Computed values

1. TiNbB2 (space group Pm): MS-PBEl volume of the unit cell (4 atoms) 44.06 Å³
2. Cs4Au4I3Br9 (space group Amm2): PET-MAD-S 1.6 (machine-learned potential) volume of the unit cell 1463 Å³, number of formula units Z 2
3. LiMgAlF6 (space group P4_2nm): DFT-r2SCAN volume of the unit cell 180.0 Å³, number of formula units Z 2, volume per atom 10.00 Å³
4. Be2CdZnO4 (space group P3m1): GAM volume of the unit cell 87.80 Å³, number of formula units Z 1, volume per atom 10.97 Å³
5. HgBeGeSe4 (space group I-4): r2SCAN+rVV10 volume of the unit cell (Z = 2) 333.1 Å³
6. K3V(O2)4 (space group I-42m): DFT-r2SCAN volume of the unit cell 341.0 Å³, number of atoms in the cell 24
7. YInW2O8 (space group P-3m1): DFT-PBEsol volume of the unit cell 229.2 Å³, number of formula units Z 1
8. CoAuAg4Sn6 (space group P-3m1): MACE-MPA-0 (machine-learned potential) volume of the unit cell (Z = 1) 271.7 Å³, volume per atom 22.65 Å³
9. Cs2KMoBr3Cl3 (space group Fmm2): MACE-MPA-0+D3(BJ) (machine-learned potential) volume of the unit cell 1376 Å³, number of atoms in the cell 40, volume per atom 34.39 Å³
10. Mo4GaGeC2 (space group P-6m2): DFT-r2SCAN volume of the unit cell 106.6 Å³, number of formula units Z 1, volume per atom 13.32 Å³
11. W4GeSi7 (space group Amm2): DFT-PBEsol volume of the unit cell (24 atoms) 325.2 Å³
12. Sm5Pt2Pb (space group I4/mcm): DFT-r2SCAN volume of the unit cell (32 atoms) 879.4 Å³
13. HgBr2 (space group R-3m): r2SCAN+D4 volume of the unit cell (hexagonal axes, 9 atoms) 270.8 Å³, volume per atom 30.09 Å³
14. VSeTe (space group P-6m2): rev-vdW-DF2 volume of the unit cell (6 atoms) 134.1 Å³
15. K3Ag3As2 (space group R-3m): DFT-HSE06 volume of the unit cell (hexagonal axes, Z = 3) 685.1 Å³, volume per atom 28.55 Å³
16. K5AuI4 (space group I4/mmm): DFT-HSE06 volume of the unit cell (20 atoms) 893.4 Å³